Simulation summary

* cobalt titanate [#148], r2SCAN-optimized structure: HSE06 (remark: on the structure from r²SCAN, of the electrons alone, at long wavelengths) optical index n 2.29, birefringence 0.176
* TiI₂Cl [#38]: r2SCAN+U+rVV10 phonon cut-off frequency ν_max 334 cm⁻¹
* CaLaNi₄ [#216]: r2SCAN imaginary part of the dielectric constant due to interband transitions at 3 eV 14, imaginary part of the dielectric constant due to interband transitions at 5 eV 9.7
* As2O5 [P212121], Si on As's site, site 4a at 0.12 0.03 0.28, in equilibrium with the phases into which the crystal would decompose: r2SCAN with HSE06 band edges (remark: further charges may be stable) defect formation energy with EF halfway between the VBM and CBM 1.55 eV